Calculations on Cs₂TeBr₄I₂ [I4/mmm, #139] with PBEsol yield a unit cell volume of 693.0 Å³ and a number of formula units Z of 2.
Calculations on Nb₃CrC₄ [Pm-3m, #221] with HISS yield a unit cell volume (8 atoms) of 85.19 Å³.